Calculated properties

Calculations on monoclinic Al$_2$O$_3$(100) deposited on Pt(100) with r2SCAN+rVV10 (remark: an idealized interface; this method failed its lab check) yield an inverse interface capacitance with frozen ions of -0.3 m²/F and an added equivalent oxide thickness with frozen ions of -0.1 Å.